Calculated properties

Compound  Symmetry  Theory  Magnetic moment [μB/atom]
Hf6TcH  I-4m2  r²SCAN  0.0
HfAg₂Cs₂Te₄  #21  r2SCAN+rVV10  0.0
Rh₂MgP  #225  r²SCAN  0.3
FeYSrO₄  #129  r2SCAN+U  0.0
LiH  #136  r²SCAN  0.0
SnLiBr₃  #161  r2SCAN+rVV10  0.0
La2TiVS6  Fm-3m  GGA-PBEsol  0.1
NbSe2Cl2  C2/m  vdW-DF-cx  0.0
CrPdKF₆  #216  HSE  0.6
SrMnCrThO6  P-1  r2SCAN+U  0.0
Pb₄PdK₂  #140  r2SCAN+rVV10  0.0
Rb₂N₃Br  #139  GGA-PBEsol  0.0
CdPb₂TeO₆  #14  GGA-PBE  0.0
AuPtBaCs  #11  GGA-PBE  0.0
Be₂LiB₄  #71  r²SCAN  0.0
Pb₃Hg₂AgCa₃  #187  r²SCAN  0.0